rhombohedral TiAgB (No. 166) by DFT (r2SCAN) => shortest B–B bond length 1.73 Å, minimum Ti–B interatomic distance 2.32 Å, minimum Ti–Ag interatomic distance 2.88 Å
tetragonal BaIrSnGe2 (No. 107) by DFT (r2SCAN) (remark: metallic, and in good metals electrons carry most of the heat) => Pugh's ductility index (B/G) 1.99, compressional wave velocity 4.12 km s⁻¹, shear wave velocity 2.26 km s⁻¹, average acoustic velocity 2.52 km s⁻¹, ΘD 263 K, minimum lattice thermal conductivity κ_min 0.59 W m-1 K-1
PbVO2(SeO3)F (Pbca), on the r2SCAN structure by hybrid DFT (HSE06) => theoretical smallest valence-to-conduction band separation at the same k-point 4.05 eV
bixbyite In2O3, Zn_In–Mg_In center by hybrid DFT (HSE06) => spin magnetic moment in the 0 charge state 0 μB, spin magnetic moment in the -2 charge state 0 μB
orthorhombic CoPt2Cu (No. 47) by DFT (r2SCAN) => size of the spin moment per cobalt atom with spin-orbit interaction included 2.23 μB, size of the spin moment per platinum atom with spin-orbit interaction included 0.25 μB, total spin mag. moment incl. SO coupling 2.66 μB per formula unit
Sc6IrO12 (R-3), at 300 K by DFT (r2SCAN) => phonon thermal conductivity 6.5 W m-1 K-1, lattice thermal conductivity κl in the absence of isotopic disorder 6.5 W m-1 K-1, lattice thermal conductivity at a crystallite size of 100 nm 4.4 W m-1 K-1, thermal diffusivity α (lattice only) 2.4 mm²/s, constant-volume heat capacity 2.77 MJ/(m³ K), heat-capacity-weighted anharmonic phonon linewidth as a percentage of frequency 2.2
hexagonal RaAl2O4 (No. 182) by DFT (r2SCAN) => electric field gradient Vzz at Ra -25.0 ×10²¹ V/m², EFG asymmetry parameter η at the Ra site 0.00, electric field gradient Vzz at Al 0.69 ×10²¹ V/m², EFG asymmetry parameter η at the Al site 0.00, Al NQCC (absolute value) 2.46 MHz, max. NQR freq. (Al) 0.739 MHz
cubic Yb2CdSe4 (No. 227) by r2SCAN+rVV10 => normalized first moment of the occupied Se 4p projected density of states about EF -1.73 eV
2H-WS2 (P63/mmc), O on S's site next to a vacancy of W by hybrid DFT (HSE06) (remark: O_S–v_W(-3) may not be converged) => spin magnetic moment in the -3 charge state 1 μB
CaZnGe (P-6m2) by DFT (r2SCAN) => bulk modulus B 56 GPa
PtCoO2(0001)/InGaSb2(100) [zincblende (110)] interface by r2SCAN+rVV10 with HSE06 band edges (remark: this method failed a lab check: a barrier's change between two metals on one substrate) => Schottky barrier height for electrons -0.17 eV, Schottky barrier height for holes 0.28 eV
triclinic C7H14Cl2N4O2Zn (No. 2) by hybrid DFT (HSE06) => theoretical energy gap 5.76 eV
FeCl2, 2D sheet, parallel-stacked bilayer, Cl on top of Cl by HSEsol (remark: doubtful: the run may have ended in a false, metastable or unconverged electronic or spin state) => theoretical energy gap 0.00 eV
InAlN2 (Pna21), Al on In's site, in equilibrium with the phases into which the crystal would decompose by r2SCAN with HSE06 band edges => formation energy (EF = Eg/2) 0.40 eV
Y6NSe3S2 (C2/m) by DFT (r2SCAN) => energy width ΔE of the hyperbolic window 0.53 eV, avg. Im ε_inter for λ from 800 to 2500 nm 27
rhombohedral MgCN2 (No. 166), under an applied pressure of 8 GPa by MACE-MPA-0 (machine-learned potential) => cell volume per atom 10.8 Å^3/atom